Cl6 Li1 Na1 Os1 [P-31c] was studied in r2SCAN, where its unit-cell volume equals 415.8 Å³, its number of atoms in the cell equals 18 and its volume per atom equals 23.10 Å³.

Within r²SCAN+rVV10, Sb7 Se13 Ta1 [R3m] is found to have a unit cell volume (hexagonal axes, 63 atoms) of 2030 Å³.